Simulation summary

According to LDA, tetragonal Au₂Sc in I4/mmm, no. 139 has a volume of the conventional unit cell (6 atoms) of 102.7 Å³.
According to r²SCAN, n = 2 Ruddlesden–Popper Ti₂Sr₃O₇ has a volume of the conventional unit cell of 310.3 Å³ and a number of formula units Z of 2.
According to PBEsol, monoclinic Ba₂C₂Cl in C2/c, no. 15 has a volume of the conventional unit cell (20 atoms) of 509.3 Å³.
At the PET-OMat-S (machine-learned potential) level, Cu2In2S3Te in C2 shows a volume of the conventional unit cell of 381.2 Å³, a number of formula units Z of 2 and a volume per atom of 23.82 Å³.
At the PET-OMat-S (machine-learned potential) level, orthorhombic PdSc₃ in Cmcm, no. 63 shows a volume of the conventional unit cell of 350.3 Å³ and a number of atoms in the cell of 16.
According to PBEsol, tetragonal K₄RbBH₄ in P4̄m2, no. 115 has a volume of the conventional unit cell (Z = 2) of 731.6 Å³.
At the PBEsol level, rhombohedral Na₄O₁₂I₃Br in R3, no. 146 shows a volume of the conventional unit cell (hexagonal axes, 60 atoms) of 926.8 Å³.
At the r²SCAN level, fcc copper shows a volume of the conventional unit cell (4 atoms) of 45.60 Å³.